- MgSnN2 (magnesium tin nitride) [I-42d, no. 122]: r2SCAN powder SHG coefficient 5.10 pm/V, largest second-harmonic generation d coefficient for all-parallel polarisations 6.97 pm/V, Miller coefficient 0.051 pm/V
- CaSO4 [P6222]: r2SCAN powder SHG coefficient 0.00 pm/V, largest second-harmonic generation d coefficient for all-parallel polarisations 0.00 pm/V
- HfZrSeS5 [Pm, no. 6]: r2SCAN powder SHG coefficient 42.0 pm/V, largest second-harmonic generation d coefficient for all-parallel polarisations 97.7 pm/V, Miller coefficient 0.163 pm/V
- SrPdTeO6 [P312, no. 149]: r2SCAN powder SHG coefficient 7.74 pm/V, largest second-harmonic generation d coefficient for all-parallel polarisations 11.2 pm/V, Miller coefficient 0.187 pm/V
- PdSi3P4 [I-42m, no. 121]: r2SCAN powder SHG coefficient 17.5 pm/V, largest second-harmonic generation d coefficient for all-parallel polarisations 23.9 pm/V, Miller coefficient 0.005 pm/V
- CaY2ZrO6 [R3, no. 146]: r2SCAN powder SHG coefficient 0.75 pm/V, largest second-harmonic generation d coefficient for all-parallel polarisations 1.11 pm/V, Miller coefficient 0.032 pm/V
- Li2PbGeS4 [I-42m]: r2SCAN powder SHG coefficient 14.9 pm/V, largest second-harmonic generation d coefficient for all-parallel polarisations 20.4 pm/V, Miller coefficient 0.081 pm/V
- CuAuGa2O4 [P-6m2]: r2SCAN powder SHG coefficient 0.87 pm/V, largest second-harmonic generation d coefficient for all-parallel polarisations 1.26 pm/V, Miller coefficient 0.005 pm/V